| formula | symmetry | functional | result |
|---|---|---|---|
| rhombohedral Al2 O6 Pb1 Zr1 | R3 | SevenNet-l3i5+D3(BJ) (machine-learned potential) | ΔH_f -2.66 eV atom⁻¹ |
| VAu4 | I4/mmm | DFT-LDA | average DOS within approximately ±0.2 eV of the Fermi level 0.621 states/eV per atom |